DFT results

1. Cl3CsGa (space group P-1, No. 2): r2SCAN+rVV10 electron density of states mass 2.4 m_e, effective density of conduction states at 300 K 9.2e+19 per cm³, distance to the next conduction band 0.69 eV, hole mass 2.4 m_e, hole density of states mass 3.2 m_e, effective density of valence states at 300 K 1.4e+20 per cm³
2. C6H6S6 (space group P2_1/c, No. 14): r2SCAN+rVV10 electron density of states mass 3.4 m_e, effective density of conduction states at 300 K 1.5e+20 per cm³, distance to the next conduction band 0.00 eV, hole mass 5.1 m_e, hole density of states mass 7.5 m_e, effective density of valence states at 300 K 5.1e+20 per cm³
3. KSi2P3 (space group C2/c): r2SCAN electron density of states mass 0.69 m_e, effective density of conduction states at 300 K 1.4e+19 per cm³, distance to the next conduction band 0.00 eV, hole mass 1.8 m_e, hole density of states mass 6.5 m_e, effective density of valence states at 300 K 4.2e+20 per cm³
4. LiPaBr6 (space group C2): r2SCAN+rVV10 electron density of states mass 37 m_e, effective density of conduction states at 300 K 5.7e+21 per cm³, distance to the next conduction band 0.17 eV, hole mass 1.7 m_e, hole density of states mass 2.7 m_e, effective density of valence states at 300 K 1.1e+20 per cm³
5. rhombohedral CrCl3 (space group R-3): r2SCAN+U+rVV10 electron density of states mass 9.8 m_e, effective density of conduction states at 300 K 7.7e+20 per cm³, distance to the next conduction band of its spin 0.00 eV, distance to the conduction bottom of the other spin 0.93 eV, hole mass 3.4 m_e, hole density of states mass 5.2 m_e
6. O6RhRuSr2 (space group R-3, No. 148): r2SCAN electron density of states mass 0.94 m_e, effective density of conduction states at 300 K 2.3e+19 per cm³, distance to the next conduction band of its spin 0.25 eV, distance to the conduction bottom of the other spin 0.46 eV, hole mass 2.0 m_e, hole density of states mass 1.4 m_e
7. NaLiZn2Br6 (space group C2/c): r2SCAN+rVV10 electron density of states mass 0.38 m_e, effective density of conduction states at 300 K 5.8e+18 per cm³, distance to the next conduction band 0.81 eV, hole mass 1.7 m_e, hole density of states mass 4.3 m_e, effective density of valence states at 300 K 2.2e+20 per cm³
8. BaN3W (space group C2, No. 5): r2SCAN electron density of states mass 1.3 m_e, effective density of conduction states at 300 K 3.9e+19 per cm³, distance to the next conduction band 0.77 eV, hole mass 1.4 m_e, hole density of states mass 2.0 m_e, effective density of valence states at 300 K 7.1e+19 per cm³
9. BaGeMnS4 (space group Fdd2, No. 43): r2SCAN+rVV10 electron density of states mass 1.5 m_e, effective density of conduction states at 300 K 4.8e+19 per cm³, distance to the next conduction band of its spin 0.15 eV, hole mass 11 m_e, hole density of states mass 7.0 m_e, effective density of valence states at 300 K 4.7e+20 per cm³
10. ClCuDyO6Te2 (space group P2_1/c, No. 14): r2SCAN electron density of states mass 18 m_e, effective density of conduction states at 300 K 1.9e+21 per cm³, distance to the next conduction band of its spin 0.00 eV, hole mass 35 m_e, hole density of states mass 19 m_e, effective density of valence states at 300 K 2e+21 per cm³
11. H8I6N2Re (space group P4/mnc, No. 128): r2SCAN+rVV10 electron density of states mass 1.8 m_e, effective density of conduction states at 300 K 5.8e+19 per cm³, distance to the next conduction band of its spin 0.14 eV, hole mass 3.9 m_e, hole density of states mass 3.9 m_e, effective density of valence states at 300 K 1.9e+20 per cm³
12. A-site-ordered perovskite Cu3Fe4LuO12: r2SCAN+U electron density of states mass 28 m_e, effective density of conduction states at 300 K 3.8e+21 per cm³, distance to the next conduction band of its spin 0.00 eV, hole mass 2.4 m_e, hole density of states mass 4.6 m_e, effective density of valence states at 300 K 2.5e+20 per cm³